compound & space group & case & functional & result \\
\hline
tetragonal VLaO$_{4}$ & I4$_{1}$/amd, tetragonal & V 2p photoelectron line, reference: vanadium, in space group 229 & r2SCAN & E$_{B}$ measured from E$_{VBM}$ 514.14 eV; XPS chemical shift 2.04 eV; initial-state contribution to the core-level shift -0.12 eV; final-state screening contribution to the chemical shift 2.16 eV \\
Si$_{2}$ON$_{2}$ & Cmc2$_{1}$, orthorhombic & O 1s photoelectron line & HSE06 & E$_{B}$ measured from E$_{VBM}$ 528.76 eV \\
InCdAgS$_{3}$ & Cm, monoclinic & Ag 3d5/2 photoelectron line & HSE06 & E$_{B}$ measured from E$_{VBM}$ 364.92 eV \\
CdCu$_{2}$SiSe$_{2}$S$_{2}$ & C2, monoclinic & Si 2p3/2 photoelectron line & HSE06 & E$_{B}$ measured from E$_{VBM}$ 100.58 eV \\
β-YF$_{3}$ & - & Y 3d photoelectron line, reference: yttrium, in space group 194 & r2SCAN & E$_{B}$ measured from E$_{VBM}$ 154.81 eV; XPS chemical shift -0.99 eV; initial-state contribution to the core-level shift -4.33 eV; final-state screening contribution to the chemical shift 3.34 eV \\
Sn$_{3}$GeTe$_{4}$ & R3m, rhombohedral & Te 3d photoelectron line, reference: NiTe2, in space group 164 & r2SCAN & E$_{B}$ measured from E$_{VBM}$ 572.82 eV; XPS chemical shift 0.20 eV; initial-state contribution to the core-level shift -0.20 eV; final-state screening contribution to the chemical shift 0.40 eV \\
high-temperature BaGeO$_{3}$ & - & Ba 3d5/2 photoelectron line & HSE06 & E$_{B}$ measured from E$_{VBM}$ 773.02 eV \\
AlGa$_{3}$Sb$_{4}$ & P-43m, cubic & Sb 3d photoelectron line, reference: antimony, in space group 166 & r2SCAN & E$_{B}$ measured from E$_{VBM}$ 527.67 eV; XPS chemical shift -0.53 eV; initial-state contribution to the core-level shift -0.93 eV; final-state screening contribution to the chemical shift 0.40 eV \\
LaNb7O19 & P321 & O 1s core level & HSE06 & E$_{B}$ measured from E$_{VBM}$ 526.62 eV \\
Cu2CdSnTe4 & I-42m & Cd 3d core level, reference: cadmium, in space group 194 & r2SCAN & E$_{B}$ measured from E$_{VBM}$ 405.22 eV; XPS chemical shift 0.02 eV; initial-state contribution to the core-level shift -0.57 eV; final-state screening contribution to the chemical shift 0.59 eV \\
cubic ZrPbO$_{3}$ & Pm-3m, cubic & O 1s photoelectron line, reference: IrO2, in space group 136 & r2SCAN & E$_{B}$ measured from E$_{VBM}$ 527.34 eV; XPS chemical shift -2.66 eV; initial-state contribution to the core-level shift -3.65 eV; final-state screening contribution to the chemical shift 0.99 eV \\